Computed values

compound  symmetry  theory  remark  result
CsAgCrCl₆  C2, monoclinic  r2SCAN+U+rVV10  -  unit cell volume 550.4 Å³; number of formula units Z 2; volume per atom 30.58 Å³
Y₂Zr₂₄O₅₁  Pmm2, orthorhombic  DFT-r2SCAN  -  unit-cell volume (Z = 1) 886.3 Å³; volume per atom 11.51 Å³
Ga₅P₃Se₃  Pmm2, orthorhombic  DFT-PBEsol  -  unit cell volume 242.2 Å³; number of atoms in the cell 11
Ti₂WO₇  P1̄, triclinic  r2SCAN+rVV10  -  volume of the conventional unit cell (Z = 2) 216.2 Å³
CaBiSe2F  P4/nmm  HSE06+D3  -  unit cell volume 226.8 Å³; number of formula units Z 2; volume per atom 22.68 Å³
Fe₃PtNi₈  C2/m, monoclinic  DFT-PBEsol  -  volume of the unit cell 266.5 Å³; number of atoms in the cell 24
La₃Ag₉Al₂  Immm, orthorhombic  DFT-r2SCAN  -  volume of the unit cell 610.1 Å³; number of formula units Z 2
TiW2Al2  P4/mbm  SevenNet-l3i5 (machine-learned potential)  doubtful: it relaxed to a cell whose proportions differ from the given one's by over 8%  unit cell volume (10 atoms) 155.4 Å³
ZrW₂B₂  I4/mmm, tetragonal  DFT-r2SCAN  -  volume of the unit cell (Z = 2) 131.3 Å³
AsTeS₃  P2₁/m, monoclinic  r2SCAN+rVV10  -  cell volume V 245.1 Å³; number of atoms in the cell 10; volume per atom 24.51 Å³
Na5Ca2LaN2  Cm  vdW-DF-cx  -  volume of the conventional unit cell 1735 Å³; number of atoms in the cell 60; volume per atom 28.92 Å³
TaRu3  Pm-3m  PET-OMat-S (machine-learned potential)  -  cell volume V 59.16 Å³; number of formula units Z 1
Cu₄Ni  I4/mmm, tetragonal  PET-OMat-S (machine-learned potential)  -  unit-cell volume (10 atoms) 115.3 Å³; volume per atom 11.53 Å³
Fe₂PtCoNi₅  Cm, monoclinic  EAM (force field)  -  cell volume V 202.4 Å³; number of atoms in the cell 18
Ba4PdTaO8  Cmmm  DFT-r2SCAN  -  unit cell volume (Z = 2) 451.1 Å³
In₂B₅Sb₇  R3m, rhombohedral  DFT-PBEsol  -  cell volume V (hexagonal axes) 900.9 Å³; number of atoms in the cell 42
La₂PtBiSb  P6̄m2, hexagonal  r2SCAN+D4  -  cell volume V (5 atoms) 150.6 Å³; volume per atom 30.12 Å³
InGeTe  R-3m  r2SCAN+rVV10  -  unit cell volume (hexagonal axes, 18 atoms) 559.8 Å³
RuReO4  C2/m  DFT-r2SCAN  -  volume of the conventional unit cell 255.4 Å³; number of formula units Z 4
Fr₅Br₂I₃  C2/m, monoclinic  PET-MAD-S 1.6+D3(BJ) (machine-learned potential)  doubtful: it relaxed to a cell whose proportions differ from the given one's by over 8%  volume of the conventional unit cell 1100 Å³; number of formula units Z 2
InGa₃As₂P₂  Amm2, orthorhombic  DFT-r2SCAN  -  unit cell volume 365.3 Å³; number of atoms in the cell 16
NaIn(TeO₃)₂  Pbca, orthorhombic  r2SCANh  -  unit-cell volume (80 atoms) 1202 Å³; volume per atom 15.02 Å³
Hf₈Ni₄As₃P  Cm, monoclinic  PET-OMat-S (machine-learned potential)  -  cell volume (32 atoms) 544.0 Å³
Cu2HgSiSe2Te2  Fmm2  PET-OMAD-S (machine-learned potential)  -  unit cell volume 791.0 Å³; number of atoms in the cell 32; volume per atom 24.72 Å³
AgCu  Pm3̄m, cubic  MACE-MPA-0 (machine-learned potential)  -  unit cell volume 30.28 Å³; number of atoms in the cell 2; volume per atom 15.14 Å³
SbBN₂  P6̄m2, hexagonal  rVV10  -  volume of the conventional unit cell 52.29 Å³; number of formula units Z 1
NaCl-type NpSe  -  DFT-HSE06  -  conventional cell volume (Z = 4) 195.8 Å³
CsCl-type CsBr  -  PBE+D3(BJ)  -  cell volume 79.56 Å³; number of atoms in the cell 2
SrTiO3  P4mm  DFT-PBE  -  cell volume V 61.52 Å³; number of atoms in the cell 5
H₃CdSI₃  P1, triclinic  rev-vdW-DF2  -  cell volume V 229.3 Å³; number of formula units Z 1
AuGa2Al3  Cmcm  DFT-PBEsol  -  cell volume V (24 atoms) 427.0 Å³
rhombohedral Al₄C₃  -  DFT-r2SCAN  -  unit cell volume (hexagonal axes, 21 atoms) 240.6 Å³; volume per atom 11.46 Å³